r2SCAN predicts that SrAuO2 [C2/m] has a mean on-site interatomic force constant (IFC) for Sr of 99 N/m, a mean on-site interatomic force constant (IFC) for Au of 308 N/m and a mean on-site interatomic force constant (IFC) for O of 167 N/m.